Calculated properties

ordered Ge1.5Si1.5N4 (#6), -1% uniaxial strain along [001]; PBEsol; d_max from N to its first coordination shell 1.849 Å; average transverse strain 0.294 %